When cubic Pd₃TlO₄ in #225 is calculated with GW (G0W0 from r2SCAN), the calculated band-gap energy is 2.10 eV. We ran DFT (PBEsol) on monoclinic Ca₄SbBr₅ in #12 (uniaxial [010] strain of +3%, laterally clamped) and found that its electron band mass is 0.49 m0.